Compound & Space group & Case & Theory & Remark & Result \\
\hline
monoclinic ZrRhCa₂O₆ & P2₁/c, No. 14 & - & r²SCAN & - & one-dimensional rms displacement of Ca atoms at 298 K 0.084 Å; one-dimensional rms displacement of Rh atoms at 298 K 0.050 Å; one-dimensional rms displacement of Zr atoms at 298 K 0.058 Å; one-dimensional rms displacement of O atoms at 298 K 0.081 Å \\
orthorhombic Al₄CO₄ & Cmc2₁, No. 36 & - & GW (G0W0@r2SCAN) & - & calculated E_gap 6.08 eV \\
BiBS3O12 & C2/c & - & r²SCAN & - & E(VB) − E(VB−1) 0.00 eV \\
hexagonal CaBaOS & P6₃mc, No. 186 & - & r²SCAN & - & average volume per atom 26.0 A^3/atom \\
Ca3Ir4Al7 & C2/m & - & r²SCAN & - & shear elastic modulus 42.5 GPa; modulus of elasticity 112 GPa; lateral contraction ratio ν 0.31; ρ_calc 7.01 g cm⁻³; bulk modulus under hydrostatic loading 100 GPa; universal anisotropy index (5G_V/GR + KV/KR − 6) 0.23 \\
orthorhombic RbMn₄P₃O₁₂ & Pnnm, No. 58 & - & r2SCAN+U & - & P–O nearest-neighbor distance 1.52 Å; Mn–O nearest-neighbor distance 2.03 Å; Rb–O nearest-neighbor distance 2.87 Å \\
tetragonal Pt₄IrV₅ & P4/mmm, No. 123 & 193Ir Mössbauer spectrum & r²SCAN & - & Ir isomer shift relative to Ir metal 1.42 mm/s \\
SnAs2O7 & C2 & - & r²SCAN & - & average volume per atom 13.3 A^3/atom \\
cubic GaCuIrMg & F4̄3m, No. 216 & - & r²SCAN & - & E_form -0.32 eV/atom \\
tetragonal TaGaMnO₆ & P4₂nm, No. 102 & - & r2SCAN+U & - & max. phonon frequency 846 cm⁻¹; mean phonon frequency 398 cm⁻¹; Debye temperature ΘD based on the mean phonon frequency ⟨ω⟩ 763 K; width of the largest phonon bandgap 39 cm⁻¹; ZPE 74.0 meV atom⁻¹; mass-specific isochoric heat capacity at 298 K 0.407 J g⁻¹ K⁻¹ \\
monoclinic AmI₅ & Cm, No. 8 & - & r2SCAN+rVV10 & - & Am local moment 6.14 μ_B \\
Pd5GeP & P4/mmm & - & r²SCAN & - & average QTAIM charge of Pd -0.09 e; average QTAIM charge of Ge 0.41 e; average QTAIM charge of P 0.05 e \\
orthorhombic CrAsSe & Pca2₁, No. 29 & - & r²SCAN & - & elastic tensor component C11 188 GPa; elastic tensor component C12 40.4 GPa; elastic tensor component C13 41.0 GPa; elastic tensor component C22 189 GPa; elastic tensor component C23 39.8 GPa; elastic tensor component C33 188 GPa \\
Ti5NbSn2 & P-4m2 & - & r²SCAN & - & reflectance at 450 nm 51 %; reflectance at 550 nm 54 %; reflectance at 633 nm 57 %; reflectance at 650 nm 57 % \\
rhombohedral VInO₂ & R3̄m, No. 166 & sheared by +1.5% between the [0001] and [11̄00] axes & r²SCAN & - & average nearest-neighbor distance ⟨dNN⟩ 2.088 Å; shortest O–neighbor distance in the first coordination shell 2.013 Å; largest O–ligand distance in the first coordination shell 2.016 Å \\
trigonal ZnMgSrF₆ & P3̄1c, No. 163 & conduction electrons & r2SCAN + SOC & - & thermoelectric power (TEP) at 900 K with doping of 1e+18 per cubic centimetre -561 μV K⁻¹; thermoelectric power (TEP) at 900 K with doping of 1e+19 per cubic centimetre -364 μV K⁻¹; thermoelectric power (TEP) at 900 K with doping of 1e+20 per cubic centimetre -180 μV K⁻¹ \\
monoclinic Ba₃SeO₆ & C2/m, No. 12 & (111) surface & r²SCAN & - & surface formation energy 0.62 J m⁻² \\
rhombohedral AlSiSe & R3̄m, No. 166 & conduction electrons & r2SCAN + SOC & - & (S²σ/τ)_max at T = 300 K 12 ×10¹⁰ W/(m K² s); (S²σ/τ)_max at T = 600 K 31 ×10¹⁰ W/(m K² s); (S²σ/τ)_max at T = 900 K 53 ×10¹⁰ W/(m K² s) \\
monoclinic AlCd₂AgSe₂S₂ & Cm, No. 8 & - & Boltzmann equation in r2SCAN+rVV10 & - & relative coherence contribution to the lattice thermal conductivity at 300 K (BTE, r2SCAN) 11.90 %; κL,max/κL,min at 300 K (r2SCAN, BTE) 2.03; lattice contribution to the thermal conductivity along the least conducting axis at 300 K, calculated by solving the BTE with the r²SCAN functional 0.65 W m⁻¹ K⁻¹; r2SCAN BTE mode-averaged phonon linewidth normalized by frequency at 300 K 4.78 %; average κL at 300 K (BTE, r2SCAN) 0.93 W m⁻¹ K⁻¹ \\
Ca2AgZn16 & R3m & - & r²SCAN & - & ħω_p (intraband, unscreened) 4.81 eV; smallest principal value of unscreened ħω_p 4.54 eV; lowest plasmon energy ħω_pl 11.55 eV; localized surface plasmon resonance quality factor −ε1/ε2 at 633 nm 0.47; total solar absorptance of an opaque surface 26 %; light transmittance τv of a 10 nm layer 16 % \\
orthorhombic MgBiO₃ & Pnma, No. 62 & conduction electrons & HSE06 + SOC & - & (S²σ/τ)_max at T = 300 K 10 ×10¹⁰ W/(m K² s); (S²σ/τ)_max at T = 600 K 7.0 ×10¹⁰ W/(m K² s); (S²σ/τ)_max at T = 900 K 1.5 ×10¹⁰ W/(m K² s) \\
Ga₀.₈₇₅In₀.₁₂₅As/Ga₀.₈₇₅Al₀.₁₂₅As heterostructure, pseudomorphic on GaAs(001) & - & - & HSE06 + SOC & - & conduction band offset of Ga0.875Al0.125As with respect to Ga0.875In0.125As 0.217 eV; valence band offset of Ga0.875In0.125As with respect to Ga0.875Al0.125As 0.133 eV; calculated Eg(In₀.₁₂₅Ga₀.₈₇₅As) 1.09 eV; calculated Eg(Al₀.₁₂₅Ga₀.₈₇₅As) 1.44 eV \\
rhombohedral C₂₀H₁₃I & R3̄, No. 148 & - & r2SCAN+rVV10 & - & density-of-states mass of conduction electrons 20 m_0; effective density of states for electrons at T = 300 K 2.3e+21 cm^-3; energy separation between the two lowest conduction bands 0.72 eV; mh* 4.9 m_0; valence-band density-of-states effective mass 12 m_0; 300 K effective density of valence-band states NV 1e+21 cm^-3 \\
monoclinic TiSrF₅ & C2/c, No. 15 & 3 GPa & r²SCAN & - & lattice parameter along the a axis 8.797 Å; cell parameter along the b axis 6.377 Å; length of lattice vector c 7.892 Å; ρ_calc 3.722 g cm⁻³; average nearest-neighbor distance ⟨dNN⟩ 2.006 Å; shortest Sr–neighbor distance in the first coordination shell 2.387 Å \\
monoclinic TaRbP₂O₈ & C2/m, No. 12 & +1.5% strain applied along the [001] axis & PET-MAD-S 1.6 (machine-learned potential) & - & strain energy per atom 0.329 meV atom⁻¹; uniaxial tensile stress (negative in compression) 0.433 GPa \\
y-Y₂Si₂O₇ & - & substitutional vanadium on the yttrium site & r2SCAN with HSE06 band edges & further charges may be stable & number of unpaired electrons in the +2 charge state 0.00; number of unpaired electrons in the +1 charge state 1; number of unpaired electrons in the 0 charge state 2; number of unpaired electrons in the -1 charge state 3 \\
monoclinic Cu₃KTe₂ & C2/m, No. 12 & - & r²SCAN & - & electron effective mass m* 0.19 m_0 \\
rhombohedral WTa₂Ba₄O₁₂ & R3m, No. 160 & - & r2SCAN shifted to the HSE06 gap & - & refractive index extrapolated to infinite wavelength 2.09; electronic part of the relative permittivity (εel) 4.37; refractive index n (λ = 589 nm) 2.14; birefringence Δn at long wavelengths 0.087; Δn(589 nm) 0.094; Abbe number 31 \\
tetragonal TiGaSbO₆ & P4₂nm, No. 102 & - & r²SCAN & - & Pugh ratio (K/G) 1.95; longitudinal sound velocity 8.01 km/s; transverse wave speed cT 4.42 km/s; Debye sound velocity vD 4.93 km/s; TD 667 K; amorphous limit of the lattice thermal conductivity 1.9 W m⁻¹ K⁻¹ \\
tetragonal AgScY₄ & P4/mmm, No. 123 & - & r²SCAN & - & spectral width of the indefinite-permittivity range 0.00 eV; avg. Im ε_inter for λ from 800 to 2500 nm 26 \\
rhombohedral AlFeLa₂O₆ & R3̄, No. 148 & - & r2SCAN+U & - & E_form -3.26 eV/atom \\
trigonal ZnCuYAs₂ & P3m1, No. 156 & - & HSE & - & calculated minimum direct band gap 1.18 eV; calculated band gap with SOC 0.39 eV \\